{"formula": "chromium carbodiimide", "sg": "R-3c, no. 167", "xc": "r²SCAN", "ρ [g/cc]": 3.05, "E_compound − E_competing phases [meV per atom]": 51, "cohesive energy [eV/atom]": 5.59}
{"formula": "V2GeP3", "sg": "Cm, no. 8", "xc": "r²SCAN", "ρ [g/cc]": 5.15, "E_compound − E_competing phases [meV per atom]": 145, "cohesive energy [eV/atom]": 4.39, "density of states at the Fermi energy [per eV per atom]": 0.39}
{"formula": "Ag4CdFe2SnO8", "sg": "C2/m, no. 12", "xc": "r²SCAN", "ρ [g/cc]": 6.87, "E_compound − E_competing phases [meV per atom]": 26, "cohesive energy [eV/atom]": 4.07}
{"formula": "P–Se glass (13 at.% P and 87 at.% Se)", "xc": "r2SCAN+rVV10", "remark": "a learned potential made the glass", "mass density [g/cc]": 4.01}
{"formula": "MgNiMnO4", "sg": "C2/c, no. 15", "xc": "r2SCAN+U", "ρ [g/cc]": 4.68, "E_compound − E_competing phases [meV per atom]": 17}
{"formula": "MgIn2Ga", "sg": "Cmce, no. 64", "xc": "r²SCAN", "ρ [g/cc]": 5.89, "E_compound − E_competing phases [meV per atom]": 37, "cohesive energy [eV/atom]": 2.41, "density of states at the Fermi energy [per eV per atom]": 0.31}
{"formula": "W4B3", "sg": "C2/m, no. 12", "xc": "r²SCAN", "ρ [g/cc]": 15.84, "E_compound − E_competing phases [meV per atom]": 106, "cohesive energy [eV/atom]": 7.43, "density of states at the Fermi energy [per eV per atom]": 0.45}
{"formula": "Ge–Si–Sb–Se–S glass (7 at.% Ge, 9 at.% Si, 23 at.% Sb, 34.2 at.% Se and 26.8 at.% S)", "xc": "a learned potential", "mass density [g/cc]": 3.921, "atomic density [atoms/nm³]": 33.166, "average CN": 2.619}
{"formula": "Li10BaMg2", "sg": "Fmmm, no. 69", "xc": "r²SCAN", "ρ [g/cc]": 1.29, "E_compound − E_competing phases [meV per atom]": 26, "cohesive energy [eV/atom]": 1.63, "density of states at the Fermi energy [per eV per atom]": 0.53}
{"formula": "amorphous B51Si49 oxide", "xc": "r2SCAN+rVV10", "remark": "a learned potential made the glass", "mass density [g/cc]": 2.064, "Young's modulus E [GPa]": 38.600, "average cation coordination": 3.481, "average bond length d_avg [Å]": 1.509, "ΔEf [eV/atom]": -2.747}
{"formula": "Ca2Zn3Sn", "sg": "Fmmm, no. 69", "xc": "r²SCAN", "ρ [g/cc]": 4.85}
{"formula": "Bi8Te", "sg": "Pnma, no. 62", "xc": "vdW-DF3-opt2", "ρ [g/cc]": 9.44, "density of states at the Fermi energy [per eV per atom]": 0.22}
{"formula": "Ca7SiN6", "sg": "Pbcn, no. 60", "xc": "r²SCAN", "ρ [g/cc]": 3.07, "E_compound − E_competing phases [meV per atom]": -12, "cohesive energy [eV/atom]": 4.59}
{"formula": "TiCoCuGa", "sg": "F-43m, no. 216", "case": "pressurized to 4 GPa", "xc": "r²SCAN", "ρ [g/cc]": 8.066, "⟨dNN⟩ [Å]": 2.522, "mean distance between the copper site and the 12 closest atoms [Å]": 2.653}
{"formula": "Tl2TeO6", "sg": "P321, no. 150", "xc": "r2SCAN+rVV10", "ρ [g/cc]": 8.78, "E_compound − E_competing phases [meV per atom]": -42, "cohesive energy [eV/atom]": 3.72}
{"formula": "Bi2MgTe4", "sg": "R-3m, no. 166", "xc": "vdW-DF-cx", "ρ [g/cc]": 6.97, "E_compound − E_competing phases [meV per atom]": 9}
{"formula": "Si0.58Al0.32P0.1Ox glass", "xc": "r2SCAN+rVV10", "remark": "a learned potential made the glass", "mass density [g/cc]": 2.44}
{"formula": "Hf3TaC", "sg": "Pm-3m, no. 221", "xc": "r²SCAN", "ρ [g/cc]": 13.34, "⟨dNN⟩ [Å]": 2.432, "unit-cell edge length a [Å]": 4.493, "mean distance between the hafnium site and the 2 closest atoms [Å]": 2.246}
{"formula": "Ni3O4", "sg": "C2/m, no. 12", "xc": "r2SCAN+U", "ρ [g/cc]": 5.83, "E_compound − E_competing phases [meV per atom]": 56, "density of states at the Fermi energy [per eV per atom]": 0.09}
{"formula": "Sr3Ga3Ge2TaO14", "sg": "P321, no. 150", "xc": "r²SCAN", "ρ [g/cc]": 5.42, "E_compound − E_competing phases [meV per atom]": -19, "cohesive energy [eV/atom]": 5.58}
{"formula": "Ag3ScGeO5", "sg": "Cm", "xc": "r²SCAN", "ρ [g/cc]": 6.64, "E_compound − E_competing phases [meV per atom]": 31, "cohesive energy [eV/atom]": 4.64}
{"formula": "AsSb3Se4Te2", "sg": "Pm, no. 6", "xc": "r2SCAN+D3(BJ)", "ρ [g/cc]": 5.947, "⟨dNN⟩ [Å]": 2.709, "unit-cell edge length a [Å]": 7.111, "b-axis length [Å]": 4.029, "length of lattice vector c [Å]": 10.12, "lattice angle β of the conventional cell [degrees]": 103.1}
{"formula": "Au2MoS4", "sg": "I-4", "xc": "r2SCAN+rVV10", "ρ [g/cc]": 6.15, "E_compound − E_competing phases [meV per atom]": 268, "cohesive energy [eV/atom]": 3.91}
{"formula": "Pd3TeO6", "sg": "R-3, no. 148", "xc": "r²SCAN", "ρ [g/cc]": 7.62, "E_compound − E_competing phases [meV per atom]": 110, "cohesive energy [eV/atom]": 3.78}
{"formula": "GdPtAl4Ge2", "sg": "R-3m, no. 166", "xc": "PBEsol", "ρ [g/cc]": 6.511, "⟨dNN⟩ [Å]": 2.588, "unit-cell edge length a [Å]": 4.149, "length of lattice vector c [Å]": 31.08, "mean distance between the platinum site and the 8 closest atoms [Å]": 2.521}
{"formula": "CaInO(BO3)", "sg": "Pnma", "xc": "r²SCAN", "ρ [g/cc]": 4.52, "E_compound − E_competing phases [meV per atom]": -10, "cohesive energy [eV/atom]": 5.79}
{"formula": "Ta0.61Ti0.28Hf0.11Ox glass", "xc": "r2SCAN+rVV10", "remark": "a learned potential made the glass", "mass density [g/cc]": 6.87}
{"formula": "Fe8Ir", "sg": "R-3, no. 148", "xc": "r²SCAN", "ρ [g/cc]": 9.71, "E_compound − E_competing phases [meV per atom]": 2, "cohesive energy [eV/atom]": 5.02, "density of states at the Fermi energy [per eV per atom]": 0.64}
{"formula": "Pb2W2S3Se5", "sg": "P3m1, no. 156", "xc": "r2SCAN+rVV10", "ρ [g/cc]": 7.648, "⟨dNN⟩ [Å]": 2.612, "unit-cell edge length a [Å]": 3.611, "length of lattice vector c [Å]": 24.48, "mean distance between the lead site and the 6 closest atoms [Å]": 2.721}
{"formula": "L12-ordered NiPt3", "xc": "r²SCAN", "remark": "doubtful", "ρ [g/cc]": 18.70}
{"formula": "Hf5Pb2", "sg": "Cmcm, no. 63", "xc": "r2SCAN+rVV10", "ρ [g/cc]": 13.64, "E_compound − E_competing phases [meV per atom]": 25, "cohesive energy [eV/atom]": 5.80, "density of states at the Fermi energy [per eV per atom]": 0.55}
{"formula": "Hf0.5W0.27La0.23Ox glass", "xc": "r2SCAN+rVV10", "remark": "a learned potential made the glass", "mass density [g/cc]": 7.74}